Ga1 Ir1 La2 Ni1 in P4/nmm, No. 129 | r2SCAN | electric field gradient V_zz at Ni -0.36 ×10²¹ V/m² | asymmetry parameter of the electric field gradient at Ni 0.00 | magnitude of C_Q(Ni) 1.40 MHz | highest nuclear quadrupole resonance frequency of nickel 0.699 MHz | electric field gradient V_zz at Ga 3.65 ×10²¹ V/m² | asymmetry parameter of the electric field gradient at Ga 0.00
LaPdAg2 in Cmcm | r2SCAN | bare Drude plasma energy 3.66 eV | minimum unscreened plasma energy over polarizations 2.38 eV | negative of the ratio of the real to the imaginary part of the permittivity at 633 nm 0.29 | total solar absorptance of an opaque surface 43 % | T_lum (film thickness 10 nm) 35 % | mean ε2 over 800–2500 nm (interband only, no Drude term) 32
Al1 Pd4 Y1 Zn2 in R-3m, No. 166 | r2SCAN | absorption cross section per particle volume (C_abs/V) for a small sphere immersed in water, 400 to 700 nm 29 μm²/μm³ | absorption cross section per particle volume (C_abs/V) for a small sphere immersed in water, 700 to 1350 nm 3.9 μm²/μm³
In1 Mg2 O6 W1 in P1, No. 1 | r²SCAN+U | net magnetic moment μ 0.10 μB per atom